* C$_{49}$-TiSi$_{2}$/Si(110) interface, with Cl segregation: r2SCAN meta-GGA interface energy 0.93 J/m²
* PtSi on Si(001), with segregated Sc: r2SCAN meta-GGA interface energy 0.291 J/m²
* CaAg/β-Ga$_{2}$O$_{3}$(001) interface: r2SCAN meta-GGA interface energy -4.17 J/m²
* Ni/diamond(001) interface: r2SCAN meta-GGA interface energy 3.01 J/m²
* Sr/Si(110) interface: r2SCAN meta-GGA interface energy -0.309 J/m²
* Hf$_{5}$Si$_{3}$/Si(001) interface, with Se segregation: r2SCAN meta-GGA interface energy 0.79 J/m²
* LaZn$_{4}$/3C-SiC(001) interface: r2SCAN meta-GGA interface energy 1.17 J/m²
* BaSi/Si(110) interface, with In segregation: r2SCAN meta-GGA interface energy 0.52 J/m²
* ScAu/GaN(0001) interface: r2SCAN meta-GGA interface energy 0.27 J/m²
* WP2 on Si(110): r2SCAN meta-GGA interface energy 1.42 J/m²
* ScRe2 on 6H-SiC(0001): r2SCAN meta-GGA interface energy 0.98 J/m²
* RhSi/ZnSe(110) interface: r2SCAN meta-GGA interface energy 1.61 J/m²
* Ta2Si on CdTe(001): r2SCAN meta-GGA interface energy 1.37 J/m²
* Mo/ZnTe(110) interface: r2SCAN meta-GGA interface energy 1.66 J/m²
* RuB$_{2}$/GaN(0001) interface: r2SCAN meta-GGA interface energy 2.03 J/m²
* HfPt3 on AlGaN2(0001): r2SCAN meta-GGA interface energy 1.79 J/m²
* W$_{2}$B/AlGaSb$_{2}$(001) interface: r2SCAN meta-GGA interface energy 1.75 J/m²
* YSe/3C-SiC(001) interface: r2SCAN meta-GGA interface energy 1.64 J/m²
* YNi on InAs(110): r2SCAN meta-GGA interface energy -1.04 J/m²
* VNi3 on SiGe(001): r2SCAN meta-GGA interface energy 0.43 J/m²
* AuGa$_{2}$/β-Ga$_{2}$O$_{3}$($\bar{2}$01) interface: r2SCAN meta-GGA interface energy 0.95 J/m²
* TaSi$_{2}$/Si(110) interface, with Zr segregation: r2SCAN meta-GGA interface energy 1.06 J/m²
* YTe/ZnSe(110) interface: r2SCAN meta-GGA interface energy -0.82 J/m²
* Gd/ZnSe(001) interface: r2SCAN meta-GGA interface energy -3.16 J/m²
* YZn/O-terminated diamond(001) interface: r2SCAN meta-GGA interface energy -7.21 J/m²
* Y$_{3}$Si$_{5}$/BeTe(110) interface: r2SCAN meta-GGA interface energy -0.24 J/m²
* Hf/diamond(001) interface: r2SCAN meta-GGA interface energy 1.80 J/m²
* WIr3 on GaN(000-1): r2SCAN meta-GGA interface energy 1.66 J/m²
* Hf$_{3}$Si$_{2}$/InAlAs$_{2}$(110) interface: r2SCAN meta-GGA interface energy 0.85 J/m²
* BaSi/Si(001) interface, with Cl segregation: r2SCAN meta-GGA interface energy -0.39 J/m²
* Nb$_{3}$Ge/In$_{2}$AsP(001) interface: r2SCAN meta-GGA interface energy -0.06 J/m²
* Pt on BAs(001): r2SCAN meta-GGA interface energy -0.42 J/m²